Compound	Symmetry	System	Functional	Net moment [μB per atom]
Y3Co7Pt2	R-3m	-	LDA	0.62
Ba₃MnTi₂O₉	P3̄m1	-	r2SCAN+U	0.00
Mg2MnCdSeTe3	Pm	on the lattice of Mg2CdHgSeTe3	PBEsol	0.62
Sc₄Mg₃Ag₃	P2₁/m	-	r²SCAN	0.00
Ta₃O₈	Pmma	-	r²SCAN	0.09
LaFeRhSi₂	I4̄m2	-	r²SCAN	0.00
MnAu₆	P4/mmm	-	r²SCAN	0.00
KSrPuCl6	P-31c	-	r2SCAN+U	0.56